Simulation summary

With r²SCANh, we obtain for LiAs<sub>5</sub>O<sub>12</sub> [P2<sub>1</sub>/m, no. 11] a total spin moment of 0.00 μB/formula unit.
With r²SCAN+U, we obtain for double perovskite bismuth iron chromium oxide a total magnetic moment per formula unit of 2.0 μB.
With DFT (PBE), we obtain for Ba<sub>2</sub>GeSi [Pmmn, no. 59] a net moment per formula unit of 0.00 μB.
With r²SCAN+U, we obtain for Ac<sub>2</sub>NiPdO<sub>6</sub> [R-3, no. 148] a magnetic moment per formula unit of 0.00 μB.
With r2SCAN meta-GGA, we obtain for Ti4O [Cmce] a net moment of 0.00 μB/formula unit.
With r2SCAN meta-GGA, we obtain for BaZrTe<sub>3</sub> [Pnma, no. 62] a total spin moment per formula unit of 0.00 μB.
With r²SCAN+rVV10, we obtain for CsCuSiTe<sub>2</sub>S [C222<sub>1</sub>, no. 20] a magnetic moment per formula unit of 0.00 μB.
Calculations on Zn2HfTiN4 [Pc] with HSE06 hybrid DFT yield a magnetic moment of 0.00 μB/formula unit.
With DFT (PBE), we obtain for KAgNi2F6 [Fm-3m] a total moment μ<sub>tot</sub> of 0.00 μB per formula unit.
With r2SCAN meta-GGA, we obtain for Ca<sub>3</sub>Pa<sub>2</sub>Si<sub>10</sub> [R-3m, no. 166] (remark: the magnetic order is undecided) a net magnetic moment of 1.12 μB/formula unit.
Calculations on perovskite SrBiO<sub>3</sub> with DFT (PBE) yield a magnetic moment per formula unit of 0.00 μB.
With r²SCAN+U, we obtain for MgMn4Ta4Nb4O24 [P2] a magnetic moment of 0.00 μB per formula unit.
With r2SCAN meta-GGA, we obtain for Mo<sub>2</sub>ReAlB<sub>2</sub> [I-4m2, no. 119] a net moment per formula unit of 0.00 μB.
Calculations on Mn<sub>5</sub>Co<sub>24</sub> [I-43m, no. 217] with r2SCAN meta-GGA yield a total spin moment of 61.97 μB per formula unit.
With r2SCAN meta-GGA, we obtain for YIrWO<sub>6</sub> [Pna2<sub>1</sub>, no. 33] a total moment μ<sub>tot</sub> of 0.00 μB per formula unit.
With r2SCAN meta-GGA, we obtain for CaAl2Sb2O7 [R32] a M<sub>tot</sub> per f.u. of 0.00 μB.
With WC, we obtain for L21 FeCo<sub>2</sub>Al a total magnetic moment of 4.94 μB per formula unit.
Calculations on Sr<sub>2</sub>Pd<sub>3</sub>Si [R-3m, no. 166] with r2SCAN meta-GGA yield a total magnetic moment of 0.00 μB per formula unit.
Calculations on CuAlSi<sub>2</sub>As<sub>4</sub> [I-4, no. 82] with r2SCAN meta-GGA yield a magnetic moment of 0.00 μB/formula unit.
Calculations on Ba<sub>3</sub>Mg<sub>3</sub>(TeO<sub>6</sub>)(PO<sub>4</sub>)<sub>2</sub> [P321, no. 150] with HSE06 hybrid DFT yield a total magnetic moment per formula unit of 0.00 μB.
With OFR2, we obtain for Pt<sub>2</sub>PdNi<sub>3</sub> [P2/m, no. 10] (remark: another spin order may be lower) a magnetic moment of 3.16 μB/formula unit.
Calculations on Ir<sub>2</sub>CoNi [C2/m, no. 12] with BLYP yield a M<sub>tot</sub> per f.u. of 2.47 μB.
Calculations on KSbCrO3 [Imm2] with r2SCAN meta-GGA (remark: another spin order may be lower) yield a net magnetic moment of 3.36 μB/formula unit.
With r2SCAN meta-GGA, we obtain for HfTaPb [P4/nmm, no. 129] a total magnetic moment of 0.00 μB/formula unit.
With HSE06 hybrid DFT, we obtain for CrNiO<sub>3</sub> [R-3, no. 148] a magnetic moment per formula unit of 0.00 μB.
Calculations on Co<sub>3</sub>Ir [P-6m2, no. 187] with DFT (PBEsol) yield a magnetic moment of 5.07 μB/formula unit.
Calculations on SiN<sub>2</sub> [P-6m2, no. 187] with r2SCAN meta-GGA yield a total spin moment of 0.00 μB/formula unit.
With r²SCAN+rVV10, we obtain for Ga<sub>2</sub>GeSiSe<sub>2</sub> [R-3m, no. 166] a total magnetic moment per formula unit of 0.00 μB.
Calculations on Cs<sub>2</sub>PbF<sub>6</sub> [P-3m1, no. 164] with HSE06 hybrid DFT yield a magnetic moment of 0.00 μB per formula unit.
With r2SCAN meta-GGA, we obtain for Os<sub>2</sub>B [P6<sub>3</sub>/mmc, no. 194] a magnetic moment of 0.00 μB per formula unit.
With HSEsol, we obtain for NiPtF<sub>6</sub> [R-3, no. 148] a total spin moment of 2.0 μB per formula unit.
Calculations on V<sub>4</sub>GaS<sub>8</sub> [F-43m, no. 216] with DFT (PBE) yield a magnetic moment per formula unit of 5.00 μB.